| crystal | space group | system | functional | remark | result | experimental value |
|---|---|---|---|---|---|---|
| WMoNb2V2P6 | R3, no. 146 | - | GGA-PBEsol | - | volume 14.3 Å³ per atom | - |
| GaCu2Sr2 | Immm, no. 71 | - | r²SCAN | - | field gradient Vzz (Sr) -2.16 ×10²¹ V/m²; field gradient's asymmetry (Sr) 0.74; quadrupole coupling size (Sr) 15.9 MHz; highest NQR line (Sr) 2.53 MHz; field gradient Vzz (Cu) 5.60 ×10²¹ V/m²; field gradient's asymmetry (Cu) 0.12 | - |
| As5Se67Te28 glass | - | - | r2SCAN+rVV10 | a learned potential made the glass; this method failed its lab check; its conductivities tend to be low | Allen-Feldman thermal conductivity (600 K) 0.136 W/(m K) | - |
| AuNbHf | P4/nmm, no. 129 | - | r²SCAN | - | mean Bader basin volume (Hf) 15.2 Å³; mean Bader basin volume (Nb) 19.8 Å³; mean Bader basin volume (Au) 21.6 Å³ | - |
| AlCuFe | P4/nmm, no. 129 | - | r²SCAN | - | share of the positive part of the expansion at 300 K that modes with a negative Grüneisen parameter cancel, by r2SCAN 0.00 %; mean linear thermal expansion at 300 K in the full quasi-harmonic approximation by r2SCAN 14.6 10⁻⁶/K; mismatch between 21 × 10⁻⁶/K and the mean linear thermal expansion at 300 K by r2SCAN 7.4 10⁻⁶/K | - |
| NaCuBi2O2Se2 | P-4m2 | - | LAK | - | formation energy -0.85 eV per atom | - |
| Bi2In8Au | C2/m, no. 12 | - | r²SCAN | - | plasma frequency 4.53 eV; rms Fermi velocity 7.42 ×10⁵ m/s; resistivity times mean free path 19.5 ×10⁻¹⁶ Ω m²; lowest plasma frequency 3.15 eV; highest plasma frequency 5.15 eV; resistivity times mean free path along best axis 15.1 ×10⁻¹⁶ Ω m² | - |
| Ga2Sc3 | I4/mcm, no. 140 | - | r²SCAN | - | resistivity times mean free path along worst axis 132 ×10⁻¹⁶ Ω m²; spin polarisation of current -8 % | - |
| PuUNa2Br8 | P2/m, no. 10 | - | r2SCAN+U | - | volume 34.7 Å³ per atom | - |
| antiperovskite SnBa3O | - | (111) surface, terminated by O over Ba3Sn and, on the other side, terminated by Ba3Sn over O | r2SCAN+rVV10 | - | mean surface energy 0.89 J/m²; mean tensile surface stress averaged over directions 0.1 N/m | - |
| BaYAgSe3 | Cmcm | - | r2SCAN+rVV10 | - | elastic constant (C11) 101 GPa; elastic constant (C12) 36.1 GPa; elastic constant (C13) 26.1 GPa; elastic constant (C22) 74.8 GPa; elastic constant (C23) 29.7 GPa; elastic constant (C33) 98.9 GPa | - |
| lanthanum orthotellurate | P212121, no. 19 | - | r²SCAN | - | electron mass (along a) 0.68 m_e; electron mass (along c) 0.75 m_e; electron mass (along b) 0.85 m_e | - |
| ZrCoKS3 | P21/m, no. 11 | - | r²SCAN | - | electron density of states mass 0.94 m_e; effective density of conduction states at 300 K 2.3e+19 per cm³; distance to the next conduction band of its spin 0.26 eV; hole mass 5.6 m_e; hole density of states mass 11 m_e; effective density of valence states at 300 K 8.9e+20 per cm³ | - |
| Nb5Mn4Fe | P4/mmm | - | r²SCAN | - | nearest neighbours (Nb–Mn) 2.64 Å; nearest neighbours (Nb–Fe) 2.66 Å | - |
| beta-iron tetraphosphide | - | - | r2SCAN + spin-orbit coupling | The undoped crystal's own electrons and holes change the coefficient by 10 μV/K or more up to 10¹⁸ per cm³ at 900 K, and the second set's often at heavier doping and lower temperature too. Those values hang on the gap, and on giving electrons and holes the same relaxation time. r2SCAN usually makes a gap too narrow | undoped carriers of each sign (600 K) 6.8e+15 per cm³; undoped carriers of each sign (900 K) 5.3e+17 per cm³ | - |
| CdLaSbO | P4/nmm, no. 129 | - | r²SCAN | - | volume 23.1 Å³ per atom | - |
| Fe2Ca3O5Cl2 | I4/mmm, no. 139 | (103) surface, terminated by a half-occupied layer of Ca over Cl | r2SCAN+U+rVV10 | - | filled surface states above valence top 0.32 eV; empty surface states below conduction bottom 0.32 eV; tensile surface stress averaged over directions 2.2 N/m | - |
| BiSbTe3 | P2/m, no. 10 | - | r2SCAN+rVV10 | - | lattice thermal conductivity along a at 300 K by the Boltzmann equation in r2SCAN 1.87 W/(m K); lattice thermal conductivity along b at 300 K by the Boltzmann equation in r2SCAN 1.77 W/(m K); lattice thermal conductivity along c at 300 K by the Boltzmann equation in r2SCAN 0.59 W/(m K); free path beyond which half of the heat is carried at 300 K by the Boltzmann equation in r2SCAN 31.0 nm; mean lattice thermal conductivity with one isotope of each element at 300 K by the Boltzmann equation in r2SCAN 1.39 W/(m K); share of the heat-carrying phonons' scattering that is by four-phonon collisions at 300 K by the Boltzmann equation in r2SCAN 7.0 % | BiSbTe3 (R-3m): thermal conductivity = 0.6 W/(m K) (single crystal, in the basal plane, 298 K, lattice part, p-type), thermal conductivity = 1 W/(m K) (lattice part, p-type) |
| calcium hexaaluminate | P63mc, no. 186 | at 300 kelvin | r²SCAN | - | median free path (heat carriers) 2.7 nm; median speed (heat carriers) 2.7 km/s; median lifetime (heat carriers) 1.1 ps | - |
| GaLiSi2O6 clinopyroxene | C2/c, no. 15 | (100) surface, terminated by O over O and Si, from the bulk band edges | HSE | - | surface ionization energy 10.14 eV | - |
| beta-GeS2 | P21/c | at 300 K | r2SCAN+rVV10 | - | cubic forces at classical thermal displacements percent of harmonic 16; four phonon percent of heat carrying phonons scattering 18; tunnelling percent of conductivity 16 | - |
| In2BiLaTe4 | P2/m, no. 10 | - | r2SCAN+rVV10 | - | bulk over shear modulus 1.74; longitudinal sound speed 2.92 km/s; transverse sound speed 1.67 km/s; mean sound speed 1.85 km/s; Debye temperature 169 K; minimum lattice thermal conductivity 0.33 W/(m K) | - |
| W2ReBe4B4 | I4/mmm | - | r²SCAN | - | calculated band gap 0.00 eV | - |
| Y3AuAl3Ge2 | P-62m | - | r²SCAN | - | states at the Fermi level per eV per atom of its element (Y 4d) 0.68; states at the Fermi level per eV per atom of its element (Au 5d) 0.20; states at the Fermi level per eV per atom of its element (Al 3p) 0.28; states at the Fermi level per eV per atom of its element (Ge 4s) 0.043; states at the Fermi level per eV per atom of its element (Ge 4p) 0.25 | - |